Simulation summary

AuPd2 intermetallic (Fm-3m); PBEsol+DMFT; Sommerfeld coefficient γ 11.724 mJ/(mol K²)